DFT results

1. LiYb3Cd2 (P-3m1): r2SCAN optical absorption per unit volume of a small spherical particle in water between 400 and 700 nm 33 μm²/μm³, optical absorption per unit volume of a small spherical particle in water between 700 and 1350 nm 5.8 μm²/μm³
2. Y2CoP (Amm2, No. 38): r2SCAN + spin-orbit coupling magnetocrystalline anisotropy energy 0.046 meV per magnetic atom
3. LaY2P3 (P-3m1, No. 164): r2SCAN+rVV10 cell volume per atom 24.3 Å³/atom
4. trigonal BaMg2P2(10-11) grown on hexagonal BeO(10-10): r2SCAN+rVV10 W_sep 0.611 J m⁻², shortest interatomic distance across the interface 2.23 Å, dipole-induced potential shift at the interface -0.199 eV
5. Ti12Nb6Ir (R-3, No. 148): r2SCAN interband ε2 at 3 eV 18, interband ε2 at 5 eV 9.5
6. Ca3MgCdAl (I4/mmm): LDA formation energy from the elements -0.26 eV atom⁻¹
7. Y4PtGe8 (Pmm2, No. 25): r2SCAN cell volume per atom 20.9 Å³/atom
8. Mg3Rh5B2 (P4/mbm, No. 127): r2SCAN mean Bader effective charge QB of Mg 1.61 e, mean Bader effective charge QB of Rh -0.98 e, mean Bader effective charge QB of B 0.03 e
9. CdSnAsP (I212121), O on As's site, in the growth that favours it most: r2SCAN+rVV10 with HSE06 band edges (remark: further charges may be stable) defect formation energy at the valence band maximum (q = +1) 1.36 eV, defect formation energy at the valence band maximum (q = 0) 2.02 eV, defect formation energy at the valence band maximum (q = -1) 2.55 eV
10. AuAsTe2 (P4/mmm, No. 123): r2SCAN+rVV10 nearest-neighbour bond length d(As–Te) 2.88 Å, nearest-neighbour bond length d(Au–Te) 2.88 Å
11. CeHIBr (P-3m1, No. 164): r2SCAN+rVV10 absolute local spin moment on Ce including SOC 0.93 Bohr magnetons, total spin moment (SOC included) 0.99 μB per formula unit
12. CoWO3(CO3) (Pc, No. 7): r2SCAN+U+rVV10 theoretical density 6.12 g/cc, energy above the lowest-energy combination of other phases 41 meV per atom